Simulation summary

MgAgSn [F$\bar{4}$3m, No. 216] was studied in r2SCAN, where its states at Fermi level with spin-orbit coupling equals 0.34 per eV per atom.
a (011)-oriented CuRhSnS$_4$ surface [Imma, No. 74] (half a plane of Sn termination above Cu, from the bulk band edges) was studied in HSE06, where its surface electron affinity equals 4.07 eV.
the interface of Ge$_{0.875}$Sn$_{0.125}$ with Si$_{0.15625}$Ge$_{0.84375}$, strained to Ge (001) was studied in HSE06 with spin–orbit coupling, where its hole barrier from the first layer into the second equals 0.352 eV and its calculated second layer's gap equals 0.844 eV.
Within r2SCAN+rVV10, Na(110) on Ga-ended Ti2GaC(0001) (211 MAX structure) is found to have a work of separation of 1.22 J/m², a work of adhesion (at most twice the metal's surface energy) of 0.53 J/m², a contact angle of 0 degrees and a spacing of 2.15 Å.
Within r2SCAN+rVV10, a film of W (111) [Pm$\bar{3}$n] on NbRu (110) [P4/mmm] is found to have a work of separation of 5.52 J/m², a shortest distance across of 2.44 Å and a contact potential of -0.05 eV.
Within r2SCAN with spin–orbit coupling, MnIrGe [P$\bar{6}$2m, No. 189] is found to have a magnetic anisotropy constant of -3.78 MJ/m³ and a spin magnetisation of 1.04 T.
The point defect Nb$_\text{Ti}$ in Ga$_4$TiO$_8$ [C2/m, No. 12] was studied in r2SCAN with HSE06 band edges (remark: further charges may be stable), where its transition level above valence band (+1/0) equals 3.39 eV and its transition level below conduction band (+1/0) equals 0.87 eV.
Sc2VMoO6 [R3] was studied in HSE06, where its sizes of the largest moments within atomic spheres (Mo) equals 1.66 μB and its sizes of the largest moments within atomic spheres (V) equals 1.55 μB.
Measurements on ZrB2 (P6/mmm) find a work function of 3.7 eV (probably effective work function, type uncertain, thermionic emission). Within r2SCAN, the (10-10) surface of AlB2-type ZrB2 [P6/mmm] (ending in half a plane of Zr over B) is found to have a work function of 3.13 eV.
YSe on AlGaN2(000-1) was studied in r2SCAN, where its interface energy equals 0.55 J/m².
Within TPSS, PdPt2Pb2 [R-3m] is found to have a density of states within about 0.2 eV of the Fermi level of 0.571 states/eV per atom.
Ba3Fe2ZrO8 [P-3m1] was studied in r2SCAN+U, where its shear modulus equals 47.9 GPa, its Young's modulus equals 124 GPa, its Poisson ratio equals 0.29, its density equals 5.50 g/cm³, its hydrostatic bulk modulus equals 99.9 GPa and its universal anisotropy index equals 0.50.